Calculated properties

At the WC level, Mn3CoB4 (space group Pm) shows a net moment per formula unit of 5.81 μB.
At the r²SCAN level, ZnNbN (space group Amm2) shows a net moment per formula unit of 0.00 μB.
At the r2SCAN+rVV10 level, Cu₂PF (space group P1) shows a net moment per formula unit of 0.00 μB.
According to LDA, MnRuSe₂ (space group P4̄m2) (remark: other calculations of this phase find no net moment) has a net moment per formula unit of 1.79 μB.
According to GGA-PBE, MnCdZn2O4 (space group Pm) (remark: another spin order may be lower) has a net moment per formula unit of 4.88 μB.
According to r2SCAN+rVV10, Gd3BiO4I4 (space group Amm2) has a net moment per formula unit of 0.00 μB.
At the r²SCAN level, TmNi2Sn (space group Pnma) (remark: 4f moments left out) shows a net moment per formula unit of 0.00 μB.
At the r2SCAN+U+rVV10 level, Rb4MnBr6 (space group R-3c) shows a net moment per formula unit of 0.00 μB.
At the r²SCAN level, Co₈Ni₂₃Ag (space group P4/mmm) shows a net moment per formula unit of 32.70 μB.
At the rVV10 level, PtV₂Te₆ (space group C2/m) (remark: other calculations of this phase find no net moment) shows a net moment per formula unit of 2.70 μB.
At the r²SCAN level, VW₇ (space group Im3̄m) shows a net moment per formula unit of 0.00 μB.
According to HSEsol, Pt₂Ni₈Ga (space group C2/m) (remark: another spin order may be lower) has a net moment per formula unit of 6.81 μB.
At the vdW-DF2 level, 1T-vanadium(IV) selenide (space group P3̄m1) shows a net moment per formula unit of 1.05 μB.
At the r²SCAN level, Ni3IrSi4 (space group P21/m) shows a net moment per formula unit of 0.00 μB.
At the r²SCAN level, Ti₃B₄ (space group Immm) shows a net moment per formula unit of 0.00 μB.
According to GGA-PBEsol, Au₃CoNi₂O₆ (space group C2/m) (remark: not the ground state) has a net moment per formula unit of 1.81 μB.